Simulation summary

crystal; space group; functional; isotropic shear modulus μ (Hill approximation) [GPa]; aggregate Young's modulus Y (VRH) [GPa]; second-order elastic constant C11 [GPa]; second-order elastic constant C12 [GPa]; second-order elastic constant C13 [GPa]; second-order elastic constant C33 [GPa]
ScInN2; R-3m; PET-OMAD-S (machine-learned potential); 112.9; 281.3; 358.2; 108.6; 94.47; 346.1